DFT results

We ran r²SCAN+rVV10 on Cs2PdAs2 (Cmcm) and found that its F_vib(50 K) is 17 meV per atom, its F_vib(100 K) is 8 meV per atom, its F_vib(200 K) is -25 meV per atom, its F_vib(298 K) is -70 meV per atom, its F_vib(600 K) is -250 meV per atom and its F_vib(1000 K) is -550 meV per atom.

We ran r²SCAN on trigonal Al2Rb2Sb2O7 (P-3m1, No. 164) and found that its F_vib(50 K) is 65 meV per atom, its F_vib(100 K) is 62 meV per atom, its F_vib(200 K) is 48 meV per atom, its F_vib(298 K) is 26 meV per atom, its F_vib(600 K) is -76 meV per atom and its F_vib(1000 K) is -266 meV per atom.

When gamma′-GaSe (R-3m, No. 166) is calculated with r²SCAN+rVV10, the F_vib(50 K) is 30 meV per atom, the F_vib(100 K) is 25 meV per atom, the F_vib(200 K) is 5 meV per atom, the F_vib(298 K) is -27 meV per atom, the F_vib(600 K) is -166 meV per atom and the F_vib(1000 K) is -411 meV per atom.

We ran r²SCAN+U on MnScO3 (P63cm) and found that its F_vib(50 K) is 70 meV per atom, its F_vib(100 K) is 69 meV per atom, its F_vib(200 K) is 63 meV per atom, its F_vib(298 K) is 49 meV per atom, its F_vib(600 K) is -27 meV per atom and its F_vib(1000 K) is -184 meV per atom.